wurtz-stannite CdAg2SiS4 | r2SCAN (remark: signs depend on the cell's orientation) | electronic contribution to the Pockels coefficient r33 -1.80 pm/V | electronic contribution to the Pockels coefficient r23 0.58 pm/V | electronic contribution to the Pockels coefficient r51 0.39 pm/V | electronic contribution to the Pockels coefficient r42 0.55 pm/V | electronic contribution to the Pockels coefficient r13 0.41 pm/V